Simulation summary

When Sc₃InN₄ (space group I4/mmm) is calculated with r2SCAN meta-GGA, the unit cell volume is 187.3 Å³ and the number of formula units Z is 2.